Calculations on Ba₃CdTc₂O₉ in P3̄m1 with r2SCAN shifted to the HSE06 gap yield an onset of direct absorption at 10 per μm of 1.69 eV and an efficiency of an ideal solar cell 0.5 μm thick by direct absorption of 29.9 %. Calculations on Mn₂Fe₃NiGe₂ in P4̄m2 with r2SCAN meta-GGA yield a density of 8.00 g/cm³, a cohesive energy of 4.17 eV/atom and a states at Fermi level of 0.666 per eV per atom. With r2SCAN meta-GGA, we obtain for TaZn₂ in Fd3̄m a nearest neighbours (Zn–Zn) of 2.49 Å and a nearest neighbours (Ta–Zn) of 2.92 Å. Calculations on Sc₄MgZnAl₂ in R3̄m with r2SCAN meta-GGA yield a quadrupole coupling size (Zn) of 2.22 MHz, a highest NQR line (Zn) of 0.666 MHz, a field gradient Vzz (Al) of 0.17 ×10²¹ V/m², a field gradient's asymmetry (Al) of 0.00, a quadrupole coupling size (Al) of 0.598 MHz and a highest NQR line (Al) of 0.179 MHz. With r2SCAN+rVV10 with HSE06 band edges, we obtain for a tetragonal ThOSe(001)/cubic Si(100) stack a valence offset (film less substrate) of -0.675 eV and a conduction offset (film less substrate) of -0.479 eV. Calculations on Zr₂Te in Cmcm (+3% biaxial strain parallel to (010)) with HSE06 hybrid DFT yield a theoretical band gap of 0.00 eV. With HSE06 hybrid DFT, we obtain for S substituting for O in α-Ga₂O₃ (remark: further charges may be stable) a transition level above valence band (+2/0) of 1.83 eV and a transition level below conduction band (+2/0) of 2.79 eV. Calculations on conduction electrons in Ho₂O₂Se in P3̄m1 with HSE06 hybrid DFT yield a Seebeck coefficient at 900 K (doping 1e+18 per cm³) of -655 μV/K, a Seebeck coefficient at 900 K (doping 1e+19 per cm³) of -457 μV/K, a Seebeck coefficient at 900 K (doping 1e+20 per cm³) of -264 μV/K and a Seebeck coefficient at 900 K (doping 1e+21 per cm³) of -102 μV/K. With r2SCAN meta-GGA, we obtain for KTlLa₄O₄Te₃ in Cmmm an energy above competing phases of 34 meV/atom. Calculations on amorphous Si74Ta19Y7 oxynitride with 39% N with HSE06 hybrid DFT (remark: a learned potential made the glass) yield a theoretical gap with tail states of 3.469 eV. Calculations on BeGeN2 in P41212 with phonons at Γ and the response to a field (r2SCAN) yield a static permittivity, as AMSET was given it of 9.1 and a polar phonon's effective energy of 99 meV. With r2SCAN meta-GGA, we obtain for ScGaO₃ in C2/c a specific heat at 300 K of 0.575 J/(g K). Calculations on MnFe₅ in Cmmm with r2SCAN meta-GGA yield a states at the Fermi level per eV per atom of its element (Mn 3d) of 0.65 and a states at the Fermi level per eV per atom of its element (Fe 3d) of 0.66. With HSE06+D3, we obtain for CS₂ in Cmce a theoretical band gap of 4.26 eV. With HSE06 hybrid DFT, we obtain for InF₃ in R3̄c a theoretical band gap of 6.46 eV. In experiments on it, the band gap is 8.2 eV. With HSE06 hybrid DFT, we obtain for S substituting for F in Sb₂F₇ in P2₁/m (atomic position 2e: 0.34, 0.25, 0.62) a transition level above valence band (+3/+1) of 1.52 eV, a transition level below conduction band (+3/+1) of 3.83 eV, a transition level above valence band (+1/0) of 2.26 eV, a transition level below conduction band (+1/0) of 3.09 eV, a transition level above valence band (0/-1) of 2.42 eV and a transition level below conduction band (0/-1) of 2.93 eV. With r2SCAN+rVV10, we obtain for C16H20CaO12P2 in P-1 an elastic constant (C45) of 1.0 GPa, an elastic constant (C46) of -0.5 GPa and an elastic constant (C56) of 0.5 GPa. Calculations on C₈H₁₄N₂O₂ in P1̄ with r2SCAN+rVV10 yield an electron effective mass of 10.00 m_e. Calculations on La2ScCu in P4mm with HSE06 hybrid DFT yield a lowest optical phonon at the zone centre (negative if imaginary) of 53.66 cm⁻¹. With r2SCAN+U, we obtain for Sr₃CoIrO₆ in C2/c an electron mass (at 35° from the normal to the bc plane) of 11 m_e and an electron mass (at 35° from c) of 31 m_e. With r2SCAN meta-GGA, we obtain for BaBeSiO₄ in Cm (remark: without LO-TO splitting) a highest zone-center phonon of 977 cm-1. Calculations on AgAuF₄ in Fddd with r2SCAN meta-GGA yield an elastic constant (C44) of 11.2 GPa, an elastic constant (C55) of 13.5 GPa and an elastic constant (C66) of 10.1 GPa. With HSE06 hybrid DFT, we obtain for B substituting for C in 3C-SiC in F4̄3m (remark: shallow levels aren't counted) a highest stable charge of 1 e and a lowest stable charge of -1 e. With HSE06 hybrid DFT, we obtain for CdNi2AsO6 in P1 a theoretical band gap of 2.06 eV.